DFT results

PBE gives hexagonal CoAs6Te2 (No. 189) a unit cell volume (Z = 1) of 196.3 Å³.

optB86b-vdW predicts that rhombohedral trifluorosulfonium tetrafluoroborate ((SF3)(BF4)) (No. 146) has a cell volume (hexagonal axes, Z = 3) of 427.4 Å³.

HSE06 predicts that macedonite (lead(II) titanate) has a unit cell volume of 67.95 Å³, a number of formula units Z of 1 and a volume per atom of 13.59 Å³.

r2SCAN gives 2H-Si0.5Ge0.5 a unit cell volume of 85.20 Å³, a number of atoms in the cell of 4 and a volume per atom of 21.30 Å³.

PBEsol gives Lu6ZnAl5 (Cmmm) a unit-cell volume (24 atoms) of 499.1 Å³ and a volume per atom of 20.80 Å³.

SevenNet-0 (machine-learned potential) gives tetragonal TaRhCu2 (No. 123) a unit cell volume of 56.11 Å³ and a number of atoms in the cell of 4.

r2SCAN+SOC gives orthorhombic Hf2ZnAl (No. 47) a unit-cell volume (Z = 1) of 72.52 Å³.

r2SCAN+rVV10 gives orthorhombic Rb2BeGeSe4 (No. 70) a cell volume V (Z = 8) of 1896 Å³.

vdW-DF2 predicts that fcc gold has a unit cell volume (4 atoms) of 81.79 Å³.

r2SCAN+rVV10 gives monoclinic Cs3Ce2YSe6 (No. 12) a unit cell volume (24 atoms) of 815.3 Å³.

r2SCAN predicts that cubic TaSi (No. 225) has a volume of the conventional unit cell of 134.9 Å³ and a number of atoms in the cell of 8.

r2SCAN+rVV10 predicts that monoclinic C19H13IN2O2 (No. 4) has a conventional cell volume (74 atoms) of 768.1 Å³.

r2SCAN predicts that hexagonal KBeSb (No. 194) has a unit-cell volume (6 atoms) of 166.8 Å³ and a volume per atom of 27.80 Å³.

r2SCAN gives trigonal lithium borofluoride (LiBF4) (No. 144) a conventional cell volume of 268.6 Å³ and a number of formula units Z of 3.

r2SCAN predicts that rhombohedral AlSnS2 (No. 166) has a unit cell volume (hexagonal axes, Z = 3) of 253.7 Å³.

PBEsol predicts that cubic ordered Mg0.75Cd0.25IrRhAl (No. 215) has a unit cell volume (16 atoms) of 224.7 Å³.

r2SCAN predicts that cubic MoSBr (No. 216) has a unit-cell volume (Z = 16) of 1008 Å³.

r2SCAN predicts that orthorhombic ScMo2N3 (No. 63) has a unit cell volume (Z = 12) of 749.5 Å³.

LAK predicts that K2Na2SSe (P4mm) has a unit cell volume of 161.8 Å³ and a number of formula units Z of 1.

r2SCAN predicts that ScCuSe2 (R-3m) has a unit cell volume (hexagonal axes) of 300.4 Å³ and a number of atoms in the cell of 12.

r2SCAN predicts that Sr4Nb2O9 (P-3m1) has a unit cell volume (15 atoms) of 230.6 Å³ and a volume per atom of 15.38 Å³.

r2SCAN gives monoclinic Mg7Nb18O36 (No. 6) a unit cell volume (61 atoms) of 707.0 Å³.

PBEsol gives EuIrGe3 (I4mm) a unit-cell volume (10 atoms) of 192.5 Å³ and a volume per atom of 19.25 Å³.

r2SCAN predicts that Mg5PdSn (P4/mmm) has a unit cell volume (7 atoms) of 147.9 Å³ and a volume per atom of 21.13 Å³.